Calculated properties

At the r²SCAN level, Co7Cu (space group Imm2) (remark: another spin order may be lower) shows a total magnetic moment of 12.53 μB per formula unit.
At the r²SCAN level, BaTe₂O₇ (space group P2/c) shows a magnetic moment of 0.00 μB per formula unit.
According to r2SCAN+U, CrLi₂O₃ (space group P6₁22) has a total spin moment of 0.00 μB per formula unit.
According to r2SCAN+rVV10, Zr₂BSb (space group P6₃/mmc) has a magnetic moment per formula unit of 0.00 μB.
According to r2SCAN+rVV10, Al₃Ag₅Se₆I₂ (space group I-43m) has a magnetic moment of 0.00 μB per formula unit.
At the r²SCAN level, Al₂GaInN₄ (space group P-4m2) shows a total magnetic moment of 0.00 μB/formula unit.
According to HSE, CsNiS2 (space group R-3m) (remark: another spin order may be lower) has a total magnetic moment per formula unit of 1.0 μB.
At the HSE level, Au₃Co (space group I4/mmm) (remark: not the ground state) shows a total spin moment per formula unit of 2.46 μB.
According to r2SCAN+rVV10, Sn₃AgSbTe₅ (space group P3m1) has a net moment of 0.00 μB/formula unit.
According to r²SCAN, MgFeRu (space group Imma) has a magnetic moment of 0.00 μB/formula unit.
According to DFT-LDA, Co₂SrAs₂ (space group I4/mmm) (remark: other calculations of this phase find no net moment) has a magnetic moment of 1.10 μB per formula unit.
At the GGA-PBEsol level, cubic Laves phase Co₂Hf shows a total spin moment per formula unit of 1.21 μB.